{"compound": "Zn3BeTeS3", "space_group": "R3m", "method": "r2SCAN", "lowest optical phonon at the zone centre (negative if imaginary) [cm⁻¹]": 82.33}
{"compound": "CdB2O4", "space_group": "Cccm", "method": "PBEsol", "lowest optical phonon at the zone centre (negative if imaginary) [cm⁻¹]": 43.17, "mean electronic relative permittivity": 3.534, "long-wavelength refractive index (mean over directions)": 1.880}
{"compound": "In5Ga2As2Sb5", "space_group": "R3m", "method": "r2SCAN", "lowest optical phonon at the zone centre (negative if imaginary) [cm⁻¹]": 22.64}
{"compound": "Hf4N", "space_group": "Pm-3m", "system": "-2.25% axial strain in the [001] direction", "method": "HSE03", "lowest optical phonon at the zone centre (negative if imaginary) [cm⁻¹]": 90.32}
{"compound": "Mg2HfTiO6", "space_group": "R3", "system": "+1.5% uniaxial strain along [0001]", "method": "r2SCAN", "lowest optical phonon at the zone centre (negative if imaginary) [cm⁻¹]": 189.6, "mean electronic relative permittivity": 4.320, "long-wavelength refractive index (mean over directions)": 2.078, "birefringence (extraordinary less ordinary index)": -0.039}
{"compound": "MgNa2SiSe4", "space_group": "I-42m", "system": "constrained to the Na2CdSiSe4 lattice", "method": "PBEsol+D4", "lowest optical phonon at the zone centre (negative if imaginary) [cm⁻¹]": 78.60, "mean electronic relative permittivity": 5.895, "long-wavelength refractive index (mean over directions)": 2.428, "birefringence (extraordinary less ordinary index)": 0.156}
{"compound": "Ni2HfSi2", "space_group": "I4/mmm", "system": "under an applied pressure of 5 GPa", "method": "HSE06", "lowest optical phonon at the zone centre (negative if imaginary) [cm⁻¹]": 150.8}
{"compound": "WRuCoNi", "space_group": "Pmmm", "system": "+2% biaxial strain in the (001) plane", "method": "r2SCAN", "lowest optical phonon at the zone centre (negative if imaginary) [cm⁻¹]": 119.1}
{"compound": "MoSi2-type AlAu2", "space_group": "I4/mmm", "method": "PBEsol", "lowest optical phonon at the zone centre (negative if imaginary) [cm⁻¹]": 91.57}
{"compound": "GaInSc2N4", "space_group": "Pm", "system": "constrained to the Sc2InAlN4 lattice", "method": "HSE06", "lowest optical phonon at the zone centre (negative if imaginary) [cm⁻¹]": 107.9}
{"compound": "GaTiLaGe2", "space_group": "I-4m2", "method": "PET-OMat-S (machine-learned potential)", "lowest optical phonon at the zone centre (negative if imaginary) [cm⁻¹]": 90.62}
{"compound": "BeTe", "space_group": "F-43m", "system": "+0.75% shear strain between [110] and [001]", "method": "r2SCAN", "lowest optical phonon at the zone centre (negative if imaginary) [cm⁻¹]": 453.5}
{"compound": "Ga3AlN4", "space_group": "R3m", "method": "PBEsol", "lowest optical phonon at the zone centre (negative if imaginary) [cm⁻¹]": 103.2, "mean lattice thermal conductivity at 300 K [W/(m K)]": 120.5, "lattice thermal conductivity across the c axis at 300 K [W/(m K)]": 140.2, "mean lattice thermal conductivity at 300 K with a single isotope of each element [W/(m K)]": 134.9}
{"compound": "NiCaGe", "space_group": "P4/nmm", "method": "WC", "lowest optical phonon at the zone centre (negative if imaginary) [cm⁻¹]": 75.23}
{"compound": "ScYGe2O7", "space_group": "C2", "method": "PBEsol", "lowest optical phonon at the zone centre (negative if imaginary) [cm⁻¹]": 79.09, "mean electronic relative permittivity": 3.770, "long-wavelength refractive index (mean over directions)": 1.942}
{"compound": "Sn3NiCo2", "space_group": "C2/m", "method": "PBEsol", "lowest optical phonon at the zone centre (negative if imaginary) [cm⁻¹]": -48.96}